formula, symmetry, case, method, remark, result
GeW2O7, P-1, -, r²SCAN+U+rVV10, -, maximum on-site magnetic moment 0.44 μB; volume magnetization μ0M 0.09 T; spin polarization ratio at the Fermi energy (absolute value) 100 %; energy advantage of parallel spin alignment over the best alternative arrangement 6 meV per magnetic atom
LiCl·H2O, Cmcm, -, r2SCAN, -, mean Bader atomic volume of lithium 3.5 Å^3; mean Bader atomic volume of oxygen 17.0 Å^3; mean Bader atomic volume of hydrogen 2.0 Å^3; mean Bader atomic volume of chlorine 30.8 Å^3
4H-silicon carbide, -, nearest-neighbor As_Si–P_C pair, r2SCAN, As_Si–P_C(+2) can rearrange into a lower defect, binding energy of the complex for As_Si (q = +1) + P_C (q = +1) ⇌ (As_Si-P_C) (q = +2) (energy cost of separating the pair) -0.50 eV
Ru2HfSi (111), Fm-3m, half a layer of Hf termination above Ru, r2SCAN, -, surface energy 3.0 J/m2
CaCeInCl6, P-31c, -, r²SCAN+U, -, volume magnetization μ0M 0.039 T
La2Ni3IrSi4, P-4m2, -, r2SCAN, -, formation energy per atom -0.9 eV atom⁻¹
PtAg5Au4, P4/mmm, -, r2SCAN, -, "plasma frequency 7.46 eV; root mean square (RMS) electron velocity on the Fermi surface 11.3 ×10⁵ m/s; interconnect figure of merit ρλ 10.5 ×10⁻¹⁶ Ω m²; lowest plasma frequency ωp 6.25 eV; ωp,max 7.99 eV; resistivity–mean free path product along the best axis 8.91 ×10⁻¹⁶ Ω m²"
film of AgAlSe2(101) on NbFeSb(110), -, -, r²SCAN+rVV10 with HSE06 band edges, -, barrier height for holes going from the film to the substrate -0.98 eV; barrier height for electrons going from the substrate to the film 0.07 eV
TaRhGe, P-6m2, -, r2SCAN, -, mean atoms-in-molecules (AIM) charge on Ta 1.23 e; mean atoms-in-molecules (AIM) charge on Rh -0.91 e; mean atoms-in-molecules (AIM) charge on Ge -0.32 e
Cd3Hg3S2Se4, P-3m1, -, vdW-DF-cx, -, calculated bandgap energy 0.0 eV
LaMg9Al3, C2/m, -, r2SCAN, -, imaginary dielectric function ε2 (interband only) at 3 eV 9.1; imaginary dielectric function ε2 (interband only) at 5 eV 2.2
epsilon-iron monosilicide, P2_13, vanadium dissolved at low concentration, r2SCAN, it replaces Fe; with a chemical potential of -0.26 eV for the replaced atom, solution energy E_sol (elemental solute reference) -0.24 eV